{"compound": "Rb2Li5B7O14", "space_group": "Ama2", "method": "r²SCAN", "C44 [GPa]": 36.5, "C55 [GPa]": 45.5, "C66 [GPa]": 8.1}
{"compound": "monoclinic ZrMgS3", "space_group": "P21/m, #11", "method": "r²SCAN", "C11 [GPa]": 81.5, "C12 [GPa]": 26.5, "C13 [GPa]": 38.4, "C22 [GPa]": 125, "C23 [GPa]": 22.8, "C33 [GPa]": 110}
{"compound": "Y2Rh2Sn", "space_group": "C2/c", "method": "r²SCAN", "C44 [GPa]": 28.4, "C55 [GPa]": 33.7, "C66 [GPa]": 46.7, "C15 [GPa]": -15.5, "C25 [GPa]": 5.1, "C35 [GPa]": -2.6}
{"compound": "triclinic CrSr2N3", "space_group": "P-1, #2", "method": "r²SCAN", "C45 [GPa]": -1.5, "C46 [GPa]": 0.8, "C56 [GPa]": -6.4}
{"compound": "orthorhombic Zn2Pd3Mg3", "space_group": "Immm, #71", "method": "r²SCAN", "C44 [GPa]": 55.3, "C55 [GPa]": 71.8, "C66 [GPa]": 71.1}
{"compound": "orthorhombic GaLaBa2S5", "space_group": "Cmc21, #36", "method": "r2SCAN+rVV10", "C11 [GPa]": 94.2, "C12 [GPa]": 29.6, "C13 [GPa]": 33.2, "C22 [GPa]": 57.4, "C23 [GPa]": 34.4, "C33 [GPa]": 59.9}
{"compound": "monoclinic InBi3Se6", "space_group": "P21/m, #11", "method": "r2SCAN+rVV10", "C11 [GPa]": 53.6, "C12 [GPa]": 12.8, "C13 [GPa]": 15.6, "C22 [GPa]": 81.8, "C23 [GPa]": 25.7, "C33 [GPa]": 40.2}
{"compound": "CaZrTiIr2", "space_group": "I-4m2", "method": "r²SCAN", "C11 [GPa]": 152, "C12 [GPa]": 123, "C13 [GPa]": 104, "C33 [GPa]": 205, "C44 [GPa]": 31.1, "C66 [GPa]": 51.5}
{"compound": "monoclinic C6H4CuN6O2", "space_group": "P21/m, #11", "method": "r2SCAN+rVV10", "C11 [GPa]": 65.4, "C12 [GPa]": 18.8, "C13 [GPa]": 11.8, "C22 [GPa]": 101, "C23 [GPa]": 1.3, "C33 [GPa]": 32.4}
{"compound": "monoclinic Ba5Ge2N6", "space_group": "C2/c, #15", "method": "r²SCAN", "C46 [GPa]": -8.3}
{"compound": "monoclinic In3AgBa2", "space_group": "Cm, #8", "method": "r²SCAN", "C46 [GPa]": 6.2}
{"compound": "monoclinic V2P3O12", "space_group": "P21/c, #14", "method": "r2SCAN+U", "C11 [GPa]": 128, "C12 [GPa]": 47.3, "C13 [GPa]": 1.9, "C22 [GPa]": 183, "C23 [GPa]": 41.0, "C33 [GPa]": 126}
{"compound": "orthorhombic AuRhBa2", "space_group": "Amm2, #38", "method": "r²SCAN", "C11 [GPa]": 42.6, "C12 [GPa]": 17.9, "C13 [GPa]": 25.5, "C22 [GPa]": 53.2, "C23 [GPa]": 26.4, "C33 [GPa]": 44.2}
{"compound": "monoclinic cobalt phosphoselenide (CoPSe)", "space_group": "P21/c, #14", "method": "r²SCAN", "C11 [GPa]": 289, "C12 [GPa]": 51.4, "C13 [GPa]": 55.0, "C22 [GPa]": 348, "C23 [GPa]": 48.7, "C33 [GPa]": 310}
{"compound": "C2H14N6O6P2Zn", "space_group": "Fdd2", "method": "r2SCAN+rVV10", "C44 [GPa]": 11.3, "C55 [GPa]": 15.8, "C66 [GPa]": 13.7}
{"compound": "tetragonal Sn2Pt7YP2", "space_group": "I4/mmm, #139", "method": "r²SCAN", "C11 [GPa]": 203, "C12 [GPa]": 148, "C13 [GPa]": 90.8, "C33 [GPa]": 254, "C44 [GPa]": 35.4, "C66 [GPa]": 97.7}
{"compound": "SrCaMgBi2", "space_group": "Cmc21", "method": "r2SCAN+rVV10 and r2SCAN", "C44 [GPa]": 17.6, "C55 [GPa]": 28.0, "C66 [GPa]": 36.1}
{"compound": "monoclinic PdSc6P2Se3", "space_group": "C2/m, #12", "method": "r²SCAN", "C11 [GPa]": 177, "C12 [GPa]": 39.3, "C13 [GPa]": 49.2, "C22 [GPa]": 160, "C23 [GPa]": 75.5, "C33 [GPa]": 147}
{"compound": "rhombohedral ordered YGa1.5Al1.5", "space_group": "R-3m, #166", "method": "r²SCAN", "C11 [GPa]": 112, "C12 [GPa]": 47.0, "C13 [GPa]": 47.0, "C33 [GPa]": 151, "C44 [GPa]": 60.9, "C14 [GPa]": 4.8}
{"compound": "cubic AlY", "space_group": "Pm-3m, #221", "method": "r²SCAN", "C11 [GPa]": 85.4, "C12 [GPa]": 56.5, "C44 [GPa]": 71.6}
{"compound": "orthorhombic SnMnSr2Se5", "space_group": "Cmc21, #36", "method": "r2SCAN+rVV10", "C44 [GPa]": 21.1, "C55 [GPa]": 23.8, "C66 [GPa]": 19.3}
{"compound": "orthorhombic IrLa4Si3", "space_group": "Pmm2, #25", "method": "r²SCAN", "C11 [GPa]": 104, "C12 [GPa]": 58.0, "C13 [GPa]": 61.6, "C22 [GPa]": 111, "C23 [GPa]": 48.0, "C33 [GPa]": 82.6}
{"compound": "tetragonal Cu4Mn", "space_group": "I4/m, #87", "method": "r²SCAN", "C11 [GPa]": 201, "C12 [GPa]": 101, "C13 [GPa]": 127, "C33 [GPa]": 177, "C44 [GPa]": 98.8, "C66 [GPa]": 68.9}
{"compound": "triclinic V12La11O36", "space_group": "P1, #1", "method": "r2SCAN+U", "C24 [GPa]": 1.1, "C25 [GPa]": -9.2, "C26 [GPa]": 6.7, "C34 [GPa]": -8.0, "C35 [GPa]": -12.4, "C36 [GPa]": -3.3}
{"compound": "CaRh4Ga2Si", "space_group": "R-3m", "method": "r²SCAN", "C11 [GPa]": 245, "C12 [GPa]": 125, "C13 [GPa]": 66.4, "C33 [GPa]": 53.4, "C44 [GPa]": 42.7, "C14 [GPa]": 0.8}
{"compound": "orthorhombic MnTaSi", "space_group": "Amm2, #38", "method": "r²SCAN", "C11 [GPa]": 238, "C12 [GPa]": 139, "C13 [GPa]": 133, "C22 [GPa]": 273, "C23 [GPa]": 72.2, "C33 [GPa]": 320}
{"compound": "orthorhombic AuLaBaTeS2", "space_group": "Cmcm, #63", "method": "r2SCAN+rVV10", "remark": "elastically unstable", "C44 [GPa]": -18.6, "C55 [GPa]": 21.9, "C66 [GPa]": 31.4}
{"compound": "orthorhombic GaAu3La2", "space_group": "Pmm2, #25", "method": "r²SCAN", "C44 [GPa]": 25.3, "C55 [GPa]": 19.8, "C66 [GPa]": 24.8}
{"compound": "orthorhombic Ni5GeP2", "space_group": "Immm, #71", "method": "r²SCAN", "C11 [GPa]": 240, "C12 [GPa]": 151, "C13 [GPa]": 139, "C22 [GPa]": 234, "C23 [GPa]": 140, "C33 [GPa]": 285}
{"compound": "rhombohedral Y4Ba3O9", "space_group": "R32, #155", "method": "r²SCAN", "C11 [GPa]": 191, "C12 [GPa]": 85.6, "C13 [GPa]": 56.7, "C33 [GPa]": 211, "C44 [GPa]": 38.8, "C14 [GPa]": -3.3}
{"compound": "La2SiO4(CN2)", "space_group": "P21/c", "method": "r²SCAN", "C46 [GPa]": 5.4}
{"compound": "monoclinic NiBa2As2", "space_group": "C2/m, #12", "method": "r2SCAN+rVV10", "C44 [GPa]": 28.4, "C55 [GPa]": 34.7, "C66 [GPa]": 22.8, "C35 [GPa]": 0.0}